Calculated properties

Task: estimate the r2SCAN+U result for AlMnCoO4 (space group P4_122, no. 91).
Answer: magnetic moment per formula unit 0.00 μB

Task: estimate the GGA-PBE result for MnLa2BaS5 (space group I4/mcm, no. 140).
Answer: magnetic moment per formula unit 0.00 μB

Task: estimate the r²SCAN result for Pt2Rh3Ni3 (space group Pmmm, no. 47).
Answer: magnetic moment per formula unit 5.89 μB

Q: What does HSE06+D3 give for MgCaP2Se6 (space group R3, no. 146)?
A: The magnetic moment per formula unit is 0.00 μB.

Q: What does r²SCAN give for CrAsO4 (space group Cmcm, no. 63)?
A: The magnetic moment per formula unit is 0.00 μB.

Q: What does r²SCAN give for CrPt12Sn3 (space group P4/mmm)?
A: The magnetic moment per formula unit is 3.28 μB.

Q: What does r2SCAN+rVV10 give for Pb3TlF9 (space group R-3, no. 148)?
A: The magnetic moment per formula unit is 0.00 μB.

Q: What does AM05 give for TiW (space group P4/mmm) (remark: doubtful)?
A: The magnetic moment per formula unit is 0.00 μB.

Task: estimate the r²SCAN result for InZnAg4 (space group C2/m, no. 12).
Answer: magnetic moment per formula unit 0.00 μB

Q: What does r²SCAN give for Pb3AgBa3 (space group C2/m, no. 12)?
A: The magnetic moment per formula unit is 0.00 μB.

Q: What does LDA give for K2NiF4-type K2CoF4 (space group I4/mmm) (remark: other calculations of this phase find no net moment)?
A: The magnetic moment per formula unit is 3.00 μB.

Task: estimate the r2SCAN+U result for V5O8 (space group C2/m, no. 12).
Answer: magnetic moment per formula unit 9.00 μB

Task: estimate the r²SCAN result for GaPd2Ac (space group Pnma, no. 62).
Answer: magnetic moment per formula unit 0.00 μB

Task: estimate the LDA (VWN) result for AuMn (space group Pm-3m) (remark: not the ground state).
Answer: magnetic moment per formula unit 3.95 μB

Q: What does r²SCAN give for HfCuCsSe2S (space group Cmcm, no. 63)?
A: The magnetic moment per formula unit is 0.00 μB.

Q: What does r²SCAN give for Cd5SeS4 (space group Cmc2_1, no. 36)?
A: The magnetic moment per formula unit is 0.00 μB.